Simulation summary

[GGA-PBE] Dy₁₂Co₂In₃ (I4/mmm): volume of the unit cell (34 atoms) = 926.5 Å³
[r²SCAN] Ta₆MoW₄Fe (Imm2): unit cell volume (Z = 2) = 392.5 Å³